First-principles data

With DFT (r2SCAN), we obtain for Cu6AgZn12 in R-3 a Zn–Zn nearest-neighbor distance of 2.55 Å, a first-neighbor distance r(Cu–Zn) of 2.58 Å and a first-neighbor distance r(Ag–Zn) of 2.72 Å.

Calculations on hexagonal La7Ge3 in P63mc with DFT (r2SCAN) yield a calculated Eg of 0.00 eV.

Calculations on hexagonal Mg4Pd2GeSi in P-6m2 with DFT (r2SCAN) yield an average Mg Bader charge of 1.53 e, an average Pd Bader charge of -2.37 e, an average Ge Bader charge of -0.73 e and an average Si Bader charge of -0.67 e.

Calculations on orthorhombic Ba4CoNbO8 in Cmmm with r²SCAN+U yield a first-neighbor distance r(Co–O) of 1.93 Å, a first-neighbor distance r(Nb–O) of 1.98 Å and a first-neighbor distance r(Ba–O) of 2.68 Å.

With DFT (PBEsol), we obtain for trigonal CsAgPtF6 in P312 a lowest optical-branch frequency at the BZ center (negative for an imaginary mode) of 31.46 cm^-1, a direction-averaged optical dielectric constant of 2.486, a long-wavelength index of refraction (isotropic average) of 1.577 and a birefringence n∥ − n⊥ relative to the optic axis of -0.152.

Calculations on cubic La4RhIn12 in Im-3m with DFT (r2SCAN) yield a superconducting Tc (mu* = 0.10) of 0.00 K and a superconducting Tc (mu* = 0.16) of 0.00 K.

With DFT (r2SCAN), we obtain for triclinic CaZn2(AsO4)2 in P-1 a bulk/shear modulus ratio of 2.17, a P-wave velocity VP of 4.76 km/s, a vt of 2.54 km/s, a vm of 2.84 km/s, a TD of 354 K and a κ_min of 0.96 W/(m·K).

Calculations on orthorhombic TcMn3Po4 in Pban with r²SCAN+rVV10 yield a shear modulus of elasticity of 13 GPa and a Young's modulus of 32 GPa.